According to optPBE-vdW, güggenite (MgCu₂O₃) (-1% uniaxial strain along [100]) has an energy relative to the unstrained cell of 0.887 meV/atom and a uniaxial stress, positive in tension of -2.502 GPa. According to rev-vdW-DF2, SnBr₂ (tin(II) bromide) [Pnma, no. 62] (+3% uniaxial strain along [001], other dimensions held) has an energy relative to the unstrained cell of 1.295 meV/atom and a uniaxial stress, positive in tension of 0.478 GPa. According to BEEF-vdW, CdSn5Te6 [C2/m] (+3% biaxial strain in the (001) plane) has an energy relative to the unstrained cell of 9.624 meV/atom and a mean in-plane stress, positive in tension of 1.520 GPa. According to optB88-vdW, rock-salt InAs [Fm-3m] (-4.5% uniaxial strain along [110], other dimensions held) (remark: doubtful) has an energy relative to the unstrained cell of 16.37 meV/atom. According to LDA, Cs₃K₂AgSb₂ [R3̄m, no. 166] (-1.5% biaxial strain in the (0001) plane) has an energy relative to the unstrained cell of 2.701 meV/atom and a mean in-plane stress, positive in tension of -0.762 GPa. At the GFN1-xTB (tight binding) level, B4P3Sb [Amm2] (-0.75% uniaxial strain along [100]) shows an energy relative to the unstrained cell of 0.690 meV/atom and a uniaxial stress, positive in tension of -2.260 GPa. At the rigid-ion Morse (force field) level, ilmenite-type manganese metagermanate (-1.5% biaxial strain in the (0001) plane, other dimensions held) shows an energy relative to the unstrained cell of 7.304 meV/atom and a mean in-plane stress, positive in tension of -7.648 GPa. At the r2SCAN level, Rb₂PdS₂ [Immm, no. 71] (+1% uniaxial strain along [100], other dimensions held) shows an energy relative to the unstrained cell of 0.847 meV/atom and a uniaxial stress, positive in tension of 1.017 GPa. According to PBEsol, Nb₄VRh₅ [P4/mmm, no. 123] (+1.5% biaxial strain in the (001) plane) (remark: doubtful) has an energy relative to the unstrained cell of 7.241 meV/atom. At the r2SCAN level, Ga2Al3As3Sb2 [Imm2] (+3% biaxial strain in the (001) plane, other dimensions held) shows an energy relative to the unstrained cell of 19.70 meV/atom and a mean in-plane stress, positive in tension of 3.894 GPa. At the PET-OMAD-S (machine-learned potential) level, Zr₃Co [Cmcm, no. 63] (+0.75% shear strain between [010] and [001]) shows an energy relative to the unstrained cell of 0.103 meV/atom and a shear stress of 0.226 GPa. According to PBEsol, InAl₃Ga₃P₄Sb₃ [Cm, no. 8] (-3% biaxial strain in the (001) plane) has an energy relative to the unstrained cell of 16.89 meV/atom and a mean in-plane stress, positive in tension of -3.819 GPa. At the PET-OMat-S (machine-learned potential) level, Si₄C₃Ge [Pm, no. 6] (+2.4% shear strain between [100] and [010]) shows an energy relative to the unstrained cell of 2.119 meV/atom and a shear stress of 2.236 GPa. According to HSE06, Ru (ruthenium) (-3% uniaxial strain along [11-20]) (remark: doubtful) has an energy relative to the unstrained cell of 24.95 meV/atom. According to MACE-MPA-0 (machine-learned potential), In₃Al₃P₅Sb [P3m1, no. 156] (+3% biaxial strain in the (10-10) plane) has an energy relative to the unstrained cell of 16.11 meV/atom and a mean in-plane stress, positive in tension of 3.377 GPa. According to MACE-MPA-0+D3(BJ) (machine-learned potential), K₂BaMo₂O₈ [R3̄m, no. 166] (+1% uniaxial strain along [1-100]) has an energy relative to the unstrained cell of 0.168 meV/atom and a uniaxial stress, positive in tension of 0.303 GPa. According to PBEsol, KTaO3 [Pm-3m] (-1% uniaxial strain along [111]) has an energy relative to the unstrained cell of 1.024 meV/atom and a uniaxial stress, positive in tension of -2.589 GPa. At the PET-OMat-S (machine-learned potential) level, Mo₃WN₂ [Pmm2, no. 25] (+2% uniaxial strain along [001]) shows an energy relative to the unstrained cell of 4.928 meV/atom and a uniaxial stress, positive in tension of 6.457 GPa. According to LAK, WMo2Cr [F-43m] (-1.5% biaxial strain in the (001) plane) has an energy relative to the unstrained cell of 12.38 meV/atom and a mean in-plane stress, positive in tension of -8.711 GPa. At the PBEsol level, Cd₅ZnSeS₃Te₂ [Cm, no. 8] (-2% biaxial strain in the (010) plane) shows an energy relative to the unstrained cell of 5.119 meV/atom and a mean in-plane stress, positive in tension of -1.466 GPa. According to PET-OMAD-S+D3(BJ) (machine-learned potential), Be2Zn3S5 [R3m] (+2.4% uniaxial strain along [0001]) has an energy relative to the unstrained cell of 4.457 meV/atom and a uniaxial stress, positive in tension of 3.604 GPa. At the PET-MAD-S 1.6 (machine-learned potential) level, MgZnO2 [I41/amd] (-1.6% uniaxial strain along [001]) shows an energy relative to the unstrained cell of 1.400 meV/atom and a uniaxial stress, positive in tension of -3.049 GPa. According to SevenNet-0+D3(BJ) (machine-learned potential), Cs₂K₂Zn₄Sb₃P [Cm, no. 8] (+2.4% uniaxial strain along [001], other dimensions held) has an energy relative to the unstrained cell of 3.130 meV/atom and a uniaxial stress, positive in tension of 1.319 GPa. According to PET-OMat-S (machine-learned potential), SnGeSi₄ [I4̄m2, no. 119] (-2.25% biaxial strain in the (001) plane) has an energy relative to the unstrained cell of 9.626 meV/atom and a mean in-plane stress, positive in tension of -3.018 GPa.